Crystal & Space group & Functional & Spectral width of the indefinite-permittivity range [eV] & Mean ε2 over 800–2500 nm (interband only, no Drude term) \\
\hline
GaAl2Ge & R3m & DFT (r2SCAN) & 0.00 & 38 \\